compound  space group  theory  result
ScCu2Zn5  Immm  r²SCAN  conventional cell volume 233.4 Å³; number of atoms in the cell 16
Mg3CdGe8  #166  r²SCAN  conventional cell volume (hexagonal axes) 765.2 Å³; number of formula units Z 3